* YMg5 (P-62m): r²SCAN R(450 nm) 73 %, R(550 nm) 71 %, R(633 nm) 66 %, R(650 nm) 66 %
* In2NiO6Sn (R3), 300 K: r2SCAN+U lattice thermal conductivity along the a axis 11 W/(m K), lattice thermal conductivity along the b axis 11 W/(m K), κ_lat (c axis) 11 W/(m K)